Boltzmann equation in the hybrid HSE06 run on GaAlAsP (R3m, No. 160), temperature: 300 finished: average lattice thermal conductivity at 300 K from the Boltzmann transport equation (HSE06) = 47.89 W/(m·K), lowest directional lattice thermal conductivity at 300 K from the Boltzmann transport equation with HSE06 = 39.36 W/(m·K), max-to-min anisotropy ratio of the phonon thermal conductivity at 300 K from HSE06 BTE calculations = 1.32, mean relative phonon linewidth at 300 K (BTE, HSE06) = 0.37 %, HSE06 BTE fraction of phonon thermal conductivity arising from intermode tunneling at 300 K = 0.20 %